Calculations on HfNiRhCu (Pmmm) with DFT-r2SCAN yield a density of states at the Fermi level of 0.23 per eV per atom.
Calculations on Ca2TiO4 (P2_1/c) with DFT-r2SCAN yield a principal component of the electric field gradient at the titanium site of 4.03 ×10²¹ V/m², an asymmetry parameter η of the Ti EFG tensor of 0.32, a Ti quadrupolar coupling magnitude of 24.1 MHz and a highest zero-field quadrupole resonance frequency of the Ti nuclei of 5.11 MHz.
Calculations on the c-BN(001)/NbCrN interface with DFT-r2SCAN yield an interfacial energy of 1.76 J/m².
Calculations on inverse perovskite Tb3InN with DFT-r2SCAN yield a spectral position of the reflectivity minimum of 480 nm and a reflectivity at the dip of 48 %.
Calculations on C16H24N6O10 (P-1) with r2SCAN+rVV10 shifted to the HSE06 gap yield a refractive index extrapolated to infinite wavelength of 1.82, an optical permittivity ε_opt of 3.31, an index of refraction n for 589 nm light of 2.10, a Δn(λ → ∞) of 0.431, an optical anisotropy Δn (589 nm) of 0.974 and a photon energy at which the direct absorption coefficient reaches 1 μm⁻¹ of 2.16 eV.
With DFT-r2SCAN, we obtain for BaSr2F6 (I4/mmm) a Sr quadrupolar coupling magnitude of 9.67 MHz and a highest zero-field quadrupole resonance frequency of the Sr nuclei of 1.61 MHz.
Calculations on antifluorite Rh2P with DFT-r2SCAN yield a net magnetic moment μ of 0.00 μB per atom.
Calculations on Os3CuAl6 (P4/mmm) (compare: mixture) with DFT-PBEsol yield a PBEsol equilibrium volume of 13.56 A^3/atom and a PBEsol formation enthalpy ΔHf at 0 K of -0.455 eV/atom.
With DFT-r2SCAN, we obtain for BaCaAu2Ga2 (P-3m1) a single-crystal elastic constant C11 of 100 GPa, a single-crystal elastic constant C12 of 53.4 GPa, a single-crystal elastic constant C13 of 40.8 GPa, a single-crystal elastic constant C33 of 62.6 GPa, a single-crystal elastic constant C44 of 15.4 GPa and a single-crystal elastic constant C14 of 1.3 GPa.
Calculations on a lead dopant on an arsenic site (next to 2 Si) in Ba3Si2As4 (C2/c) (1/16 substitution) with DFT-HSE06 yield a calculated largest eigenvalue gap in the neighborhood of the Fermi level of 1.005 eV, a calculated highest occupied to lowest unoccupied eigenvalue gap of 1.005 eV, a total magnetic moment per cell of 1 μ_B and a maximum atom-resolved spin moment of 0.220 μ_B.
With DFT-r2SCAN, we obtain for HfPt9Zn2 (P4/mmm) a plasma frequency of 4.47 eV, an rms electron group velocity at EF of 4.10 ×10⁵ m/s, a ρ·λ of 11.0 ×10⁻¹⁶ Ω m², a minimum plasma frequency of 3.34 eV, a maximum Drude plasma frequency of 4.94 eV and a best-axis ρλ of 9.00 ×10⁻¹⁶ Ω m².
Calculations on B20-type MnGe with DFT-r2SCAN yield a volumetric mass density of 7.40 g/cm3, a ΔE vs. competing phases of 88 meV/atom, an E_coh of 3.62 eV/atom and a total DOS at the Fermi energy of 0.41 per eV per atom.
Calculations on HgSn2As2 (R-3m) with r2SCAN+rVV10 yield an unscreened intraband plasma energy of 5.51 eV, a minimum principal-axis bare plasma energy ħω_p,min of 4.73 eV, a lowest plasmon energy of 13.86 eV, an opaque-surface solar absorptance α_sol of 41 %, a visible transmittance T_vis at a film thickness of 10 nm of 12 % and a width of the energy range where the principal components of Re ε differ in sign of 0.00 eV.
Calculations on Rb5InI6 (C2/m) with r2SCAN+rVV10 yield a mean net atomic charge of Rb from Bader analysis of 0.82 e, a mean net atomic charge of In from Bader analysis of 0.65 e and a mean net atomic charge of I from Bader analysis of -0.79 e.
With r2SCAN+rVV10, we obtain for the NiSi2(111) [Fm-3m]/HgF2(111) [Fm-3m] interface a minimum atom–atom distance between film and substrate of 1.65 Å and a dipole-induced potential shift at the interface of -1.07 eV.
Calculations on LaAgAl4Ge2 (R-3m) with DFT-r2SCAN yield a principal component of the electric field gradient at the germanium site of -2.91 ×10²¹ V/m², an asymmetry parameter η of the Ge EFG tensor of 0.00, a Ge quadrupolar coupling magnitude of 13.8 MHz and a highest zero-field quadrupole resonance frequency of the Ge nuclei of 2.30 MHz.